monoclinic Sr2FeAl3O8 (space group P21, No. 4) | r2SCAN+U | energy above the hull (EAH): 22 meV atom⁻¹ | theoretical density: 3.71 g cm⁻³
tetragonal TaIrPtZn (space group I-4m2, No. 119) | hybrid DFT (HSE06) | atomic volume: 15 Å^3/atom
tetragonal scheelite BiVO4 (space group I41/a, No. 88), P at the Bi position, 1 in 4 | DFT (LDA) (remark: doubtful: it includes the strain energy of another functional's geometry) | substitution energy: 2.5 eV
orthorhombic Ti3NSe (space group Cmcm, No. 63) | DFT (r2SCAN) | (ρλ)_max (worst transport axis): 20.2 ×10⁻¹⁶ Ω m²
orthorhombic BaRh2Si (space group Pmmn, No. 59) | DFT (r2SCAN) | Drude plasma frequency: 3.23 eV | RMS Fermi velocity: 5.08 ×10⁵ m/s | bulk resistivity × electron mean free path: 24.9 ×10⁻¹⁶ Ω m² | lowest plasma frequency ωp: 2.03 eV | Drude plasma energy (maximum over directions): 3.70 eV | figure of merit ρλ along the optimal transport axis: 18.7 ×10⁻¹⁶ Ω m²
monoclinic LaNi9Si3 (space group C2/m, No. 12) | DFT (r2SCAN) | DOS at the Fermi level: 0.61 per eV per atom
hexagonal K3SmGa3B12S12I (space group P6322, No. 182), on the r2SCAN structure | r2SCAN0 (remark: 4f levels left out) | theoretical electronic band gap: 4.3 eV [experiment: optical gap 2.35 eV (diffuse reflectance)]
La2ZnTiO6 (space group P21/c), Se substituting for O (site 3 of 3), 1 in 24 | DFT (PBEsol) | substitution energy: 4.9 eV
triclinic Mg2MnVO6 (space group P1, No. 1) | r2SCAN+U | hole effective mass at 23° from [1−10]: 1.3 m_e | hole effective mass at 22° from [10−1]: 2.2 m_e | hole effective mass at 10° from [111]: 4.2 m_e
xenotime-type ScAsO4, As-on-Sc antisite defect, in the growth that favours it most | r2SCAN with HSE06 band edges (remark: further charges may be stable) | formation energy in the +2 charge state with the Fermi level at the valence band maximum: -1.36 eV | formation energy in the 0 charge state with the Fermi level at the valence band maximum: 1.50 eV
monoclinic CuNCO (space group P21/m, No. 11) | rev-vdW-DF2 (remark: doubtful: it relaxed to a cell whose proportions differ from the given one's by over 8%) | reciprocal of the direction-averaged inverse hole effective mass: 1.680 m_e
tetragonal U2RuC2 (space group I4/mmm, No. 139) | DFT (r2SCAN) | E_f: -0.3 eV/atom